Compound & Space group & Theory & Remark & Total magnetic moment [μB/formula unit] \\
\hline
Co₃Au₃Sn₂ & R3̄m, no. 166 & DFT (r2SCAN) & another spin order may be lower & 4.73 \\
KTiW₃Si₈N₁₆ & Amm2, no. 38 & DFT (r2SCAN) & - & 0.00 \\
Mo2O3 & Ia-3 & r2SCAN+U & - & 0.00 \\
Ce₃Al & P6₃/mmc, no. 194 & rev-vdW-DF2 & - & 1.77 \\
Sc₂Ti₂O₇ & Amm2, no. 38 & DFT (r2SCAN) & - & 0.00 \\
Tl₂CrF₆ & P3̄m1, no. 164 & TM & doubtful: the cell isn't fully relaxed; other calculations of this phase find no net moment & 2.00 \\
YZrGe & P4/nmm, no. 129 & DFT (r2SCAN) & - & 0.00 \\
Gd3Pt2AuIn3 & P-62m & DFT (r2SCAN) & another spin order may be lower & 21.7 \\
MnPd2Co & I4/mmm & DFT (PBEsol) & another spin order may be lower & 6.13 \\
filled skutterudite EuOs₄Sb₁₂ & - & r2SCAN+D4 & - & 5.75 \\
Ag3ScSb2S6 & R-3 & HSEsol & - & 0.00 \\
Li₅Ag₄AuSc₆In₄O₂₀ & C2/m, no. 12 & DFT (r2SCAN) & - & 0.00 \\
LaBO₃ & Pnma, no. 62 & DFT (r2SCAN) & - & 0.00 \\
MnCoC₂O₆ & R3̄, no. 148 & DFT (PBEsol) & another spin order may be lower & 2.0 \\
V₂FeNi₃Ga₂ & Pn3̄m, no. 224 & DFT (PBE) & - & 0.00 \\
Na₂HI & Cmcm, no. 63 & r2SCAN+rVV10 & - & 0.00 \\
Co₂O₃ & Cmcm, no. 63 & DFT (LDA) & not the ground state & 3.12 \\
Sr₂CuO₂ICl & I4mm, no. 107 & r2SCAN+rVV10 & - & 0.00 \\
Sc₂Zr₁₃Al₅ & I4/mmm, no. 139 & DFT (r2SCAN) & - & 0.70 \\
CuAg & Pm-3m & DFT (r2SCAN) & - & 0.00 \\
Ba₂SnTcO₆ & P4/mmm, no. 123 & DFT (r2SCAN) & - & 0.00 \\
CrMoB₄ & Immm, no. 71 & DFT (PBEsol) & another spin order may be lower & 1.44 \\
CoPt₂Sn & P4/mmm, no. 123 & r2SCAN+rVV10 & not the ground state & 1.90 \\
Na₂TiSe₂S & C2/c, no. 15 & r2SCAN+rVV10 & - & 0.00 \\
Bi₂ZnO₆ & P4₂/mnm, no. 136 & DFT (r2SCAN) & - & 0.00 \\
Co₂Al & P6₃/mmc, no. 194 & PBEsol+SOC & another spin order may be lower & 1.88 \\
MnRu3Ga2 & P-3m1 & OFR2 & another spin order may be lower & 2.38 \\
Ni₂FeCo & I4̄m2, no. 119 & DFT (LDA) & another spin order may be lower & 5.18 \\
CsPbO(CO₃) & P1, no. 1 & r2SCAN+rVV10 & - & 0.00 \\
Mg₂OsRuO₈ & P2, no. 3 & SOGGA & another spin order may be lower & 1.64 \\
Ca₄NiO₅ & Pmma, no. 51 & r2SCAN+U & the magnetic order is undecided & 0.00 \\
CeTiO₃Br & C2/m, no. 12 & r2SCAN+U & - & 1.00 \\